Computed values

formula  space group  functional  Sommerfeld coefficient [mJ/(mol K²)]
HfVGa  P4/nmm, tetragonal  PBEsol+DMFT  7.761